We ran r2SCAN+rVV10 on trigonal Sc3AsSeS (P3m1) and found that its magnetic moment is 0.00 μB per formula unit.
We ran DFT (r2SCAN) on OsAl2 (I4/mmm) and found that its magnetic moment is 0.00 μB per formula unit.